Calculated properties

compound & symmetry & functional & bulk modulus [GPa] \\
\hline
La3BiO & Pm-3m & r2SCAN+rVV10 & 77 \\
Ga$_5$NiMg & P4/mmm, tetragonal & r2SCAN meta-GGA & 79 \\
Ga$_2$MgAc & Pnma, orthorhombic & DFT (PBEsol) & 59 \\
Mn$_2$YGeSi & I4mm, tetragonal & r2SCAN meta-GGA & 91 \\